CsCl3 (Pnma) by r2SCAN+rVV10 => EFG V_zz (Cs) 3.39 ×10²¹ V/m², cesium electric field gradient (EFG) asymmetry parameter 0.49, magnitude of e²qQ/h at the Cs site 0.281 MHz, highest nuclear quadrupole resonance frequency of cesium 0.059 MHz
ZnBiKTe3 (P2_1/m) by r2SCAN+rVV10 => EFG V_zz (K) 0.21 ×10²¹ V/m², potassium electric field gradient (EFG) asymmetry parameter 0.74, magnitude of e²qQ/h at the K site 0.313 MHz, highest nuclear quadrupole resonance frequency of potassium 0.170 MHz, EFG V_zz (Bi) -6.65 ×10²¹ V/m², bismuth electric field gradient (EFG) asymmetry parameter 0.58
Ga2RuMg3 (Immm) by r²SCAN => EFG V_zz (Ru) 0.60 ×10²¹ V/m², ruthenium electric field gradient (EFG) asymmetry parameter 0.43, magnitude of e²qQ/h at the Ru site 6.71 MHz, highest nuclear quadrupole resonance frequency of ruthenium 1.95 MHz, EFG V_zz (Ga) -6.57 ×10²¹ V/m², gallium electric field gradient (EFG) asymmetry parameter 0.38
Pt2TbSi (Pnma) by r²SCAN => EFG V_zz (Si) 1.73 ×10²¹ V/m²